Computed values

When rhombohedral gold (R-3m) is calculated with HSE06 (remark: doubtful: it includes the strain energy of another functional's geometry), the energy relative to fcc is 14.48 meV atom⁻¹.